DFT results

Crystal, Space group, System, Method, Remark, Result
NbLaCaBaO6, #82, -, MACE-MPA-0+D3(BJ) (machine-learned potential), -, V/N 15.3 Å³/atom
InCo4La8, #12, -, r2SCAN, -, nearest-neighbour La–Co distance 2.47 Å; nearest-neighbour La–In distance 3.48 Å
Rb2Au6Se3S, Cm, -, PBEsol, -, density ρ 8.081 g/cm³; avg. NN distance rNN 2.595 Å; a 14.89 Å; b-axis lattice constant 6.008 Å; lattice parameter c 10.39 Å; conventional unit cell angle β 134.2 degrees
ThSO6H2, #62, -, HSE06, -, computed Eg (direct) 7.41 eV; computed Eg^SOC 7.37 eV; computed lowest direct bandgap including spin-orbit interaction 7.43 eV
Mn4N3, #139, -, RPA@PBEsol, doubtful: it includes the strain energy of another functional's geometry, ΔHf -0.21 eV/atom
LaRh2Zn2B, P4/mmm, -, r2SCAN, -, real part ε1 of the complex permittivity for 633 nm light 5.1; imaginary part of the dielectric constant at a wavelength of 633 nm 16
Sc6SiTe5, #12, "(010) slab, 12.2 Å thick", PBEsol, -, surface energy per unit area 0.70 J/m^2
Zn2CuNi, #123, -, r2SCAN, -, Ni 3d contribution to N(EF) in states per eV per Ni atom 0.69; Cu 3d contribution to N(EF) in states per eV per Cu atom 0.11; Zn 3d contribution to N(EF) in states per eV per Zn atom 0.010